Computed values

Fe8Al3 (#166), moments aligned ferromagnetically
functional: r²SCAN
energy of formation: -0.19 eV/atom

BiSnSe3 (P21/m)
functional: r²SCAN+rVV10
energy of formation: -0.38 eV/atom

chalcopyrite BeGeN2
functional: HSE
energy of formation: -0.68 eV/atom

NdRh2B2C (I4/mmm)
functional: r²SCAN
energy of formation: -0.66 eV/atom

Mg2Ni2Al (C2/c)
functional: r²SCAN
energy of formation: -0.27 eV/atom

Hf3O3N2 (#63)
functional: r²SCAN
energy of formation: -2.96 eV/atom

Rb3Pm2HoTe6 (#12)
functional: r²SCAN+rVV10
energy of formation: -1.66 eV/atom

LiBC (I4/mcm)
functional: HSE
energy of formation: -0.09 eV/atom

C6H12AgN2O8 (#2)
functional: DFT-LDA
remark: doubtful: it includes the strain energy of another functional's geometry
energy of formation: -0.72 eV/atom

Na2MoO4 (#227)
functional: optB88-vdW
energy of formation: -2.30 eV/atom
lab value: formation enthalpy = -364 kcal/mol (298 K)

KGe2Cl6 (#12)
functional: r²SCAN+rVV10
energy of formation: -1.24 eV/atom

PrOs2B2 (#70)
functional: r²SCAN
energy of formation: -0.49 eV/atom